Calculations on LaMgCo2 (No. 38) with DFT (r2SCAN) yield a largest sphere-integrated spin magnetic moment of 1.58 Bohr magnetons.
Calculations on Sc6Sn2N (No. 164) with MACE-MPA-0 (machine-learned potential) (remark: without LO-TO splitting) yield a highest phonon wavenumber at q = 0 (without LO–TO splitting) of 440 cm⁻¹.
With hybrid DFT (HSE06), we obtain for MgNiO2 (No. 47) a unit-cell parameter a of 2.958 Å, a unit-cell edge length b of 2.960 Å, a unit-cell parameter c of 4.176 Å, a D_calc of 5.223 g/cc and a mean NN distance of 2.088 Å.
Calculations on Fe3Zn2 (No. 166) with r²SCAN+DMFT at 600 K with a fixed double counting yield a minimum of the magnetic-ion character at the VBM and at the CBM (DMFT, 0 if gapless or if the gap is set by a wide band) of 0.00 %.